When Ti$_{4}$Pt$_{5}$Zn intermetallic [P4/mmm] is calculated with r2SCAN, the Drude plasma frequency is 4.50 eV, the Fermi-surface rms average of v$_{F}$ is 5.10 ×10⁵ m/s, the figure of merit ρ$_{0λ}$ is 13.1 ×10⁻¹⁶ Ω m², the minimum unscreened plasma frequency is 3.67 eV, the ω$_{p}$,max is 4.86 eV and the product of resistivity and electron mean free path along the most favourable axis is 11.1 ×10⁻¹⁶ Ω m².